At the PET-OMAD-S (machine-learned potential) level, AlPS4 (space group I-4) shows a wavenumber of the lowest-lying optical phonon at the Brillouin zone centre (negative if imaginary) of 95.26 cm⁻¹, an average linear thermal expansion coefficient at 300 K of 15.51 ×10⁻⁶ K⁻¹, a mean Gruneisen parameter ⟨γ⟩ (300 K) of 0.695, an isobaric heat capacity C_p at T = 300 K of 126.24 J/(mol K) and a S_298.15 of 152.28 J/(mol K).

According to DFT (PBEsol), Ba2O6SnTi (space group Amm2) has a wavenumber of the lowest-lying optical phonon at the Brillouin zone centre (negative if imaginary) of 95.22 cm⁻¹, an average linear thermal expansion coefficient at 300 K of 8.506 ×10⁻⁶ K⁻¹, a mean Gruneisen parameter ⟨γ⟩ (300 K) of 1.353, an isobaric heat capacity C_p at T = 300 K of 206.9 J/(mol K) and a S_298.15 of 233.8 J/(mol K).

Measurements on Ti2S (η) find a linear thermal expansion coefficient of 10.5 10⁻⁶/K (293 K). At the PET-OMAD-S (machine-learned potential) level, Ti2S (space group P-3m1) shows a wavenumber of the lowest-lying optical phonon at the Brillouin zone centre (negative if imaginary) of 210.4 cm⁻¹, an average linear thermal expansion coefficient at 300 K of 9.025 ×10⁻⁶ K⁻¹, an α_⊥c(300 K) of 9.375 ×10⁻⁶ K⁻¹, an α_c at 300 K of 8.325 ×10⁻⁶ K⁻¹, a mean Gruneisen parameter ⟨γ⟩ (300 K) of 1.438 and an isobaric heat capacity C_p at T = 300 K of 65.43 J/(mol K).

At the DFT (r2SCAN) level, IrPdSi (space group F-43m) shows a wavenumber of the lowest-lying optical phonon at the Brillouin zone centre (negative if imaginary) of 209.7 cm⁻¹, an average linear thermal expansion coefficient at 300 K of 6.914 ×10⁻⁶ K⁻¹, a mean Gruneisen parameter ⟨γ⟩ (300 K) of 1.889, an isobaric heat capacity C_p at T = 300 K of 68.67 J/(mol K) and a S_298.15 of 85.29 J/(mol K).

Measurements on AlCu3 (phase not stated) find a heat capacity of 97.24 J/(mol K) (290 to 373 K, mean over 17-100 C). According to DFT (PBEsol), beta1-AlCu3 has a wavenumber of the lowest-lying optical phonon at the Brillouin zone centre (negative if imaginary) of 161.6 cm⁻¹, an average linear thermal expansion coefficient at 300 K of 16.55 ×10⁻⁶ K⁻¹, a mean Gruneisen parameter ⟨γ⟩ (300 K) of 2.376, an isobaric heat capacity C_p at T = 300 K of 96.60 J/(mol K) and a S_298.15 of 131.68 J/(mol K).

According to PET-OMAD-S (machine-learned potential), AlMoTi2 (space group Fm-3m) has a wavenumber of the lowest-lying optical phonon at the Brillouin zone centre (negative if imaginary) of 177.1 cm⁻¹, an average linear thermal expansion coefficient at 300 K of 8.088 ×10⁻⁶ K⁻¹, a mean Gruneisen parameter ⟨γ⟩ (300 K) of 1.488, an isobaric heat capacity C_p at T = 300 K of 90.92 J/(mol K) and a S_298.15 of 105.48 J/(mol K).

At the DFT (r2SCAN) level, AuAg2 (space group Immm) shows a wavenumber of the lowest-lying optical phonon at the Brillouin zone centre (negative if imaginary) of 75.35 cm⁻¹, an average linear thermal expansion coefficient at 300 K of 18.24 ×10⁻⁶ K⁻¹, a mean Gruneisen parameter ⟨γ⟩ (300 K) of 2.788, an isobaric heat capacity C_p at T = 300 K of 77.13 J/(mol K) and a S_298.15 of 135.21 J/(mol K).

According to PET-OMAD-S (machine-learned potential), AsCa2I (space group R-3m) has a wavenumber of the lowest-lying optical phonon at the Brillouin zone centre (negative if imaginary) of 58.92 cm⁻¹, an average linear thermal expansion coefficient at 300 K of 24.11 ×10⁻⁶ K⁻¹, an α_⊥c(300 K) of 16.24 ×10⁻⁶ K⁻¹, an α_c at 300 K of 39.84 ×10⁻⁶ K⁻¹, a mean Gruneisen parameter ⟨γ⟩ (300 K) of 1.575 and an isobaric heat capacity C_p at T = 300 K of 99.32 J/(mol K).